First-principles data

crystal	symmetry	theory	remark	energy of formation [eV/atom]	lab value
Sc4RhPd2	Cmmm	r2SCAN	-	-0.8	-
ordered Cd₀.₂Zn₀.₈Te	I4̄m2	PET-MAD-S 1.6 (machine-learned potential)	-	-0.6	-
SnZr₆Mg	P6̄m2	r2SCAN	-	-0.2	-
La2CrIr3P4	P-4m2	r2SCAN	-	-1.1	-
NaMn6(P3O10)(P2O7)2	P21/m	r²SCAN+U	-	-2.5	-
CuLaC₂	Amm2	HSE06	doubtful: it includes the strain energy of another functional's geometry	0.0	-
Y₆GeP₂S₃	C2/m	r2SCAN	-	-2.0	-
hexagonal Y2Fe17	P63/mmc	r2SCAN	-	0.0	-
SnSr₆S₈	Fm3̄m	HSE06	doubtful: it includes the strain energy of another functional's geometry	-1.9	-
CoBr₂ (cobalt(II) bromide)	I4̄2d	r²SCAN+rVV10	-	-0.6	CoBr2 (C6, P-3m1): formation enthalpy = -220.9 kJ/mol (298 K)
Zr₃HfCN₃	Pm3̄m	r2SCAN	-	-1.8	-
SnCdPbS₃	P3m1	HSE06	-	-0.5	-